Calculated properties

Q: What does r2SCAN meta-GGA give for the Ta 4f core level of Li4Ta3NbO12 [R3] (reference: tantalum, in space group 229)?
A: The binding energy relative to the valence band maximum is 23.18 eV, the core-level shift is 1.58 eV, the initial-state contribution to the core-level shift is -0.30 eV and the screening contribution to the core-level shift is 1.87 eV.

Q: What does HSE06 + SOC give for electrons in BeSiAsP [I212121]?
A: The Seebeck coefficient α for a doping density of 1e+18/cm³ at 300 K is -366 uV/K, the Seebeck coefficient α for a doping density of 1e+19/cm³ at 300 K is -182 uV/K and the Seebeck coefficient α for a doping density of 1e+20/cm³ at 300 K is -71 uV/K.

Task: estimate the DD-r²SCANH result for C6Cl4S4 [P21/c] (+2.4% uniaxial strain along [001], other dimensions held).
Answer: theoretical energy band gap 3.27 eV

Q: What does SCAN0 give for InGaAlAs3 [P3m1]?
A: The theoretical energy band gap is 1.81 eV.

Q: What does HSE06 + SOC give for a HgxZn1−xS (x = 0.625)/Zn0.75Mg0.25S0.375Se0.5625Te0.0625 heterostructure, coherently strained to (001)-oriented GaAs?
A: The CBO (Zn0.75Mg0.25S0.375Se0.5625Te0.0625 − Hg0.625Zn0.375S) is 1.400 eV, the VBO (Hg0.625Zn0.375S − Zn0.75Mg0.25S0.375Se0.5625Te0.0625) is -0.092 eV, the theoretical band gap of Hg0.625Zn0.375S is 1.215 eV and the theoretical band gap of Zn0.75Mg0.25S0.375Se0.5625Te0.0625 is 2.522 eV.

Task: estimate the r2SCAN meta-GGA result for θ-dinickel silicide [P6_3/mmc].
Answer: imaginary part of the dielectric constant due to interband transitions at 0.5 eV 28, imaginary part of the dielectric constant due to interband transitions at 0.75 eV 17, imaginary part of the dielectric constant due to interband transitions at 1 eV 15, imaginary part of the dielectric constant due to interband transitions at 1.25 eV 20, imaginary part of the dielectric constant due to interband transitions at 1.5 eV 18 and imaginary part of the dielectric constant due to interband transitions at 2 eV 14

Q: What does MS-B86bl give for infinite-layer SrCuO2 [P4/mmm]?
A: The formation energy from the elements is -1.62 eV atom⁻¹.

Q: What does r2SCAN meta-GGA give for NaCl-type erbium phosphide?
A: The optical dielectric constant (real part, 633 nm) is 7.6 and the imaginary part of the dielectric function at 633 nm is 10.